When GaGd₃O₆ (Cm, No. 8) is calculated with DFT-PBEsol, the mean interatomic distance between gallium and its 4 nearest neighbouring atoms is 1.914 Å and the mean interatomic distance between gadolinium and its 4 nearest neighbouring atoms is 2.256 Å.